Calculated properties

Within r2SCAN+rVV10, K2Li2CeSe4 [C2/m] is found to have a formation enthalpy of -1.63 eV atom⁻¹.